First-principles data

r2SCAN+rVV10 gives LaZnSb2(010) (#14) a surface energy of 0.73 J/m2.
r2SCAN+rVV10 predicts that K2SiAs2(100) (#72) has a surface energy of 0.37 J/m2.
r2SCAN gives Li6LaAs3(0001) (#166) (remark: may be polar) a surface energy of 0.70 J/m2.
r2SCAN gives Y2NiPt3Ge4(112) (#115) (outermost layer PtGe, subsurface Y2NiPtGe2) a surface energy of 1.03 J/m2.